Computed values

LuCrB4 (space group Pbam) by DFT-r2SCAN -> quadrupole coupling size (Cr) 7.78 MHz, highest NQR line (Cr) 4.24 MHz